| compound | symmetry | theory | calculated absorption onset energy minus bandgap [eV] | photon energy at which the direct absorption coefficient reaches 10 μm⁻¹ [eV] | 589 nm absorption coefficient due to k-conserving transitions [per μm] | ideal solar cell efficiency η (thickness L = 0.5 μm, direct absorption) [%] |
|---|---|---|---|---|---|---|
| As2P | P1 | r2SCAN shifted to the HSE06 gap | 0.32 | 1.94 | 18 | 23.7 |
| Cs2BaPbSb2 | Pmc21 | r2SCAN shifted to the HSE06 gap with spin–orbit coupling | 0.31 | 1.69 | 24 | 10.2 |
| CsTlInCl3 | C2/m | r2SCAN+rVV10 shifted to the HSE06 gap | 0.26 | 2.95 | 0.00 | 12.1 |
| Ra3RhO6 | C2/m | r2SCAN shifted to the HSE06 gap | 0.36 | 1.89 | 32 | 22.0 |